Simulation summary

[DFT-r2SCAN] Sr₂Ni₆B (Fm3̄m, no. 225): states at the Fermi level = 0.37 per eV per atom
[DFT-r2SCAN] Y₃RhPd₂ (P4/mmm, no. 123): states at the Fermi level = 0.58 per eV per atom